DFT results

Within HSE06, F8LaSrY (space group C2, No. 5) (remark: doubtful: it includes the strain energy of another functional's geometry) is found to have a formation energy referenced to the C2/m phases of SrY2F8 and SrLa2F8 of 9.356 meV atom⁻¹.